DFT results

C4H10HgS2 [C2/c] / r2SCAN+rVV10 / E_above_hull 56 meV/atom / cohesive energy 3.76 eV per atom / mass density 3.02 g/cm^3 / formation energy E_f calculated with spin–orbit coupling (SOC) -0.163 eV per atom
Sr2GaAlTe5 [Cmc21] / r2SCAN+rVV10 / E_above_hull 72 meV/atom / cohesive energy 3.69 eV per atom / mass density 5.32 g/cm^3 / formation energy E_f calculated with spin–orbit coupling (SOC) -1.103 eV per atom
orthorhombic KNaPo [#62] / r2SCAN+rVV10 / E_above_hull 0.0 meV/atom / cohesive energy 2.56 eV per atom / mass density 4.22 g/cm^3 / formation energy E_f calculated with spin–orbit coupling (SOC) -0.988 eV per atom
hexagonal La3FeWO6S3 [#176] / r²SCAN / E_above_hull 0.0 meV/atom / cohesive energy 6.30 eV per atom / mass density 6.55 g/cm^3 / formation energy E_f calculated with spin–orbit coupling (SOC) -2.697 eV per atom
Li4SbS4 [Cmcm] / r²SCAN / E_above_hull 86 meV/atom / cohesive energy 3.33 eV per atom / mass density 2.53 g/cm^3 / formation energy E_f calculated with spin–orbit coupling (SOC) -1.034 eV per atom
triclinic Cm2Ge2O7 [#1] / r²SCAN / E_above_hull 0.0 meV/atom / cohesive energy 5.88 eV per atom / mass density 8.38 g/cm^3 / total moment μ_tot 0.00 μB per formula unit / formation energy E_f calculated with spin–orbit coupling (SOC) -2.663 eV per atom
cubic Ac2SeO6 [#225] / r²SCAN / E_above_hull 37 meV/atom / cohesive energy 5.50 eV per atom / mass density 8.64 g/cm^3 / formation energy E_f calculated with spin–orbit coupling (SOC) -2.532 eV per atom
RaCdP2O7 [P-1] / r²SCAN / E_above_hull 0.0 meV/atom / cohesive energy 5.22 eV per atom / mass density 5.48 g/cm^3 / formation energy E_f calculated with spin–orbit coupling (SOC) -2.563 eV per atom
monoclinic Tl5InCl6 [#12] / r2SCAN+rVV10 / E_above_hull 55 meV/atom / cohesive energy 2.99 eV per atom / mass density 5.82 g/cm^3 / formation energy E_f calculated with spin–orbit coupling (SOC) -1.057 eV per atom
monoclinic RbTlZrTe3 [#11] / r2SCAN+rVV10 / E_above_hull 0.0 meV/atom / cohesive energy 3.75 eV per atom / mass density 6.03 g/cm^3 / formation energy E_f calculated with spin–orbit coupling (SOC) -0.946 eV per atom
orthorhombic CsMgZn3As2P [#25] / r²SCAN / E_above_hull 6 meV/atom / cohesive energy 2.51 eV per atom / mass density 4.74 g/cm^3
monoclinic RbCuTe [#12] / r2SCAN+rVV10 / E_above_hull 3 meV/atom / cohesive energy 3.17 eV per atom / mass density 4.87 g/cm^3 / formation energy E_f calculated with spin–orbit coupling (SOC) -0.679 eV per atom
triclinic K2BaBr6 [#2] / r2SCAN+rVV10 / E_above_hull 41 meV/atom / cohesive energy 3.15 eV per atom / mass density 3.80 g/cm^3
LaPdF6 [Fm-3m] / r²SCAN / E_above_hull 149 meV/atom / cohesive energy 4.51 eV per atom / mass density 3.65 g/cm^3
NaGaCr4S8 [F-43m] / r²SCAN / E_above_hull 25 meV/atom / cohesive energy 4.01 eV per atom / mass density 3.50 g/cm^3
tetragonal Tl4CdBr6 [#128] / r2SCAN+rVV10 / E_above_hull 0.0 meV/atom / cohesive energy 2.78 eV per atom / mass density 6.87 g/cm^3 / formation energy E_f calculated with spin–orbit coupling (SOC) -0.929 eV per atom